Calculated properties

DFT (r2SCAN) run on Ag3AuSn2Ti2Te8 in C2, monoclinic finished: excess enthalpy over a mechanical mixture of Fmm2 Ag2SnTiTe4 and Fmm2 Au2SnTiTe4 = 0.609 meV atom⁻¹